tetragonal AgIn<sub>5</sub>S<sub>8</sub> (P-42m, tetragonal)
functional: PET-MAD-S 1.6 (machine-learned potential)
remark: without LO-TO splitting
highest optical phonon frequency at Γ: 347 cm-1

monoclinic Li<sub>2</sub>Al<sub>2</sub>SSe<sub>3</sub> (C2, monoclinic)
functional: HSE06 hybrid DFT
computed lowest direct band-gap energy E<sub>dir</sub>: 4.054 eV

W(110) on a PbF<sub>2</sub>(111) substrate
functional: r²SCAN+rVV10
interfacial separation: 2.11 angstrom

trigonal YGeTe<sub>3</sub> (P-31m, trigonal)
functional: HSE06+D3(BJ)
E<sub>form</sub>: -0.88 eV atom⁻¹

Pd6Zn2B (Fm-3m)
functional: the RPA on formation and cohesion (on r²SCAN's orbitals)
cohesive energy E<sub>coh</sub> from ACFDT-RPA: 3.69 eV atom⁻¹
formation energy in the random phase approximation: -0.44 eV atom⁻¹

HfSn2S6 (R-3), at 2 GPa
functional: r²SCAN+D3(BJ)-ATM
computed VBM–CBM gap: 0.77 eV

cubic Zn<sub>4</sub>B<sub>6</sub>O<sub>12</sub>S (I-43m, cubic), O 1s core-level photoemission, reference: IrO2, in space group 136
functional: r2SCAN meta-GGA
E<sub>B</sub> measured from E<sub>VBM</sub>: 529.43 eV
core-level binding energy shift: -0.57 eV
ΔBE (initial-state contribution): -3.29 eV
final-state contribution to the CLS: 2.72 eV

zinc-blende cadmium monosulfide (F-43m, cubic), +0.8% uniaxial strain along [111]
functional: r2SCAN meta-GGA
mean clamped-ion dielectric constant: 5.500
directionally averaged long-wavelength refractive index: 2.345
measured: unstrained CdS (hawleyite, F-43m): refractive index = 2.5 (at 589 nm); unstrained CdS (zincblende, F-43m): electronic permittivity = 5.27

trigonal Tl<sub>3</sub>Mg<sub>2</sub>SnCl<sub>9</sub> (P-3m1, trigonal)
functional: r²SCAN+rVV10
magnesium electric field gradient (V<sub>zz</sub>): 0.106 ×10²¹ V/m²
Mg-site field-gradient asymmetry parameter: 0.00
abs(C<sub>Q</sub>) for Mg: 0.510 MHz
frequency of the uppermost Mg NQR line: 0.153 MHz
tin electric field gradient (V<sub>zz</sub>): -2.29 ×10²¹ V/m²
Sn-site field-gradient asymmetry parameter: 0.00

trigonal RbSiF<sub>5</sub> (P-3m1, trigonal)
functional: HSE06 hybrid DFT
computed VBM–CBM gap: 8.00 eV

monoclinic ordered Sn<sub>0.75</sub>Ge<sub>0.25</sub>S (Pm, monoclinic)
functional: r²SCAN and r²SCAN+rVV10
remark: signs depend on the cell's orientation
linear EO (Pockels) coefficient r<sub>21</sub>: -0.57 pm/V
linear EO (Pockels) coefficient r<sub>31</sub>: -0.51 pm/V
linear EO (Pockels) coefficient r<sub>53</sub>: -0.35 pm/V
linear EO (Pockels) coefficient r<sub>42</sub>: -0.24 pm/V

Hf<sub>0.52</sub>Y<sub>0.48</sub>O<sub>0.826</sub>N<sub>0.623</sub> glass
functional: r²SCAN+rVV10
remark: a learned potential made the glass
dens.: 7.583 g/cc
E: 133.063 GPa
average number of nearest neighbors per cation: 5.805
bond length averaged over all bonds: 2.228 angstrom
formation energy relative to the pure elements: -2.878 eV atom⁻¹

Sr2Ag5Zn4 (Fmmm)
functional: r2SCAN meta-GGA
strontium electric field gradient (V<sub>zz</sub>): 4.00 ×10²¹ V/m²
Sr-site field-gradient asymmetry parameter: 0.34
abs(C<sub>Q</sub>) for Sr: 29.5 MHz
frequency of the uppermost Sr NQR line: 4.87 MHz
zinc electric field gradient (V<sub>zz</sub>): -4.08 ×10²¹ V/m²
Zn-site field-gradient asymmetry parameter: 0.33

C8H11N3O4 (P21)
functional: r²SCAN+rVV10
shear modulus G: 8.4 GPa
E: 22.6 GPa
transverse contraction ratio: 0.34
crystallographic density D<sub>x</sub>: 1.61 g/cc
bulk modulus B: 21.4 GPa
A^U: 7.6

tetragonal Rb<sub>2</sub>TiMoN<sub>4</sub> (I-4, tetragonal)
functional: r2SCAN meta-GGA
electron effective mass m*: 0.62 mₑ

topaz-type Al<sub>2</sub>GeO<sub>4</sub>F<sub>2</sub>, Ga<sub>Ge</sub> defect
functional: r²SCAN with HSE06 band edges
remark: further charges may be stable
zero-phonon line for electron capture in charge state 0: 4.15 eV
reorganization energy for electron capture by the q = 0 defect: 1.58 eV
mean phonon energy ħω for electron capture at q = 0: 65 meV
S (Huang–Rhys, lower bound) for e⁻ capture at q = 0: 24.3
classical barrier height E<sub>b</sub> for radiationless electron capture at defect charge 0: 1.04 eV
PL peak position for radiative electron capture by the 0 charge state: 2.57 eV